DFT results

## BaCoNd₂O₅ (Immm)
r2SCAN+U results
net moment without 4f moments: 0.00 μB per formula unit

## Er₂Sc₃Tb₆Y (C2/m)
r²SCAN results
net moment without 4f moments: 0.86 μB per formula unit
magnetisation without 4f moments: 0.028 T
spin polarisation at Fermi level percent without 4f moments: 11